crystal & space group & case & theory & remark & result \\
\hline
Pt₂V₃Ti₃ & #25 & - & r²SCAN & metallic, and in good metals electrons carry most of the heat & B/G 1.89; longitudinal wave speed cL 5.73 km/s; transverse speed of sound 3.19 km/s; vm 3.55 km/s; characteristic Debye temperature Θ 431 K; κL,min 1.1 W/(m·K) \\
Ga₃Rh₄MgCa₂ & #115 & - & r²SCAN & - & PDOS(EF) of calcium 3d orbitals per eV per atom of Ca 0.15; PDOS(EF) of rhodium 4d orbitals per eV per atom of Rh 0.31; PDOS(EF) of gallium 4s orbitals per eV per atom of Ga 0.056; PDOS(EF) of gallium 4p orbitals per eV per atom of Ga 0.31 \\
Tl3YSb2Te6 & C2/m & - & r²SCAN+rVV10 & - & principal EFG component Vzz at the Y site 1.21 ×10²¹ V/m²; EFG asymmetry (Y) 0.52; principal EFG component Vzz at the Sb site -2.45 ×10²¹ V/m²; EFG asymmetry (Sb) 0.15; Sb quadrupolar coupling magnitude 32.1 MHz; max. NQR freq. (Sb) 9.60 MHz \\
Ga₃ZnON₃ & #1 & substitutional F impurity at the O site, Wyckoff position 1a (0.48, 0.48, 0.7) & r²SCAN with HSE06 band edges & - & Ec − ε(+1/0) 0.03 eV \\
Zn₂TeSe & #156 & - & r²SCAN+rVV10 shifted to the HSE06 gap & - & computed E_onset − Eg 0.51 eV; threshold energy for direct absorption of 10 per micrometer 3.59 eV; 589 nm absorption coefficient due to k-conserving transitions 1.5 per μm; maximum theoretical PV efficiency for a 0.5-micrometer-thick absorber (direct absorption only) 20.8 % \\
Y4AgBiS8 & R3m & - & r²SCAN+rVV10 shifted to the HSE06 gap & - & no(589 nm) 2.65; refractive index along the c axis at 589 nm 2.68 \\
SrBaTeSe & #160 & - & r²SCAN and r²SCAN+rVV10 & signs depend on the cell's orientation & ionic contribution to the Pockels coefficient r51 0.16 pm/V; ionic contribution to the Pockels coefficient r13 0.14 pm/V; ionic contribution to the Pockels coefficient r22 0.03 pm/V; ionic contribution to the Pockels coefficient r33 0.35 pm/V \\
CoCrTi₂ & #225 & - & r²SCAN & - & Drude plasma energy ħΩ_p 4.94 eV; rms electron group velocity at EF 3.64 ×10⁵ m/s; product of electrical resistivity ρ and carrier mean free path λ 7.69 ×10⁻¹⁶ Ω m²; current spin polarization 5 % \\
TaHfC₂ & #141 & - & r²SCAN & - & net spin moment 0.00 μB per atom \\
Ca₂Sr₃Sb₃ & #193 & neutral vacant Sb site, 32-atom supercell & r²SCAN-L & - & average DOS within approximately ±0.4 eV of the Fermi level 0.387 states/eV per atom \\
ZnRh₄ & #87 & - & r²SCAN & - & ε2^inter(0.5 eV) 185; ε2^inter(0.75 eV) 113; ε2^inter(1 eV) 101; ε2^inter(1.25 eV) 87; ε2^inter(1.5 eV) 66; ε2^inter(2 eV) 36 \\
TiAg₂BaF₈ & #10 & - & r²SCAN & - & hole eff. mass (b direction) 3.8 mₑ; hole eff. mass (12° from ab-plane normal) 16 mₑ; hole effective mass mh* at 12° from [100] 50 mₑ \\
PtTiGe & #187 & - & SevenNet-0 (machine-learned potential) & - & frequency of the lowest Γ-point optical mode (negative values denote imaginary frequencies) 76.63 cm^-1 \\
Al₂Au₂MgBa & #164 & - & r²SCAN & - & N(EF) 0.35 per eV per atom \\
Mo₂PuKO₈ & #164 & - & r²SCAN & - & energy above hull (E_hull) 39 meV per atom; cohesive energy of the solid 5.68 eV per atom; crystal density 4.32 g/cm^3; DFT+SOC formation energy -2.493 eV per atom \\
In₂F₃ & #12 & - & HSE06+SOC & - & Seebeck coefficient along the most conductive principal axis at 900 K without doping 18 μV K⁻¹; zero-doping Seebeck coefficient at 900 K in the second most conductive principal direction -274 μV K⁻¹; Seebeck coefficient S of the undoped material at 900 K along the principal axis of lowest conductivity -707 μV K⁻¹ \\